yttrium oxytungstate (Y2WO6) (No. 136)
functional: DFT-r2SCAN
volume of the conventional unit cell (18 atoms): 243.5 Å³
volume per atom: 13.53 Å³